DFT results

GeSbTe$_3$ (P2$_1$/m) by r²SCAN+rVV10 → layer thickness between outermost nuclei 7.31 Å, layer spacing in the crystal 10.44 Å, shortest contact between layers 3.93 Å
NiCrSe$_2$ (P2$_1$/c) by r²SCAN+rVV10 → layer thickness between outermost nuclei 3.95 Å, layer spacing in the crystal 6.42 Å, shortest contact between layers 3.62 Å
RhSe (Cmcm) by r²SCAN+rVV10 → layer thickness between outermost nuclei 2.97 Å, layer spacing in the crystal 5.65 Å, shortest contact between layers 3.30 Å